First-principles data

rhombohedral AgMnIn4S8 in R3m, rhombohedral
functional: HSE
calculated band gap: 0.00 eV

Zr2Nb2CN in P3m1, on the lattice of Ta2Nb2CN
functional: r²SCAN
calculated band gap: 0.00 eV

Hg4MnSe5 in I-4
functional: HSE
calculated band gap: 0.53 eV

rhombohedral EuTi(BO3)2 in R-3, rhombohedral
functional: r²SCAN
calculated band gap: 0.11 eV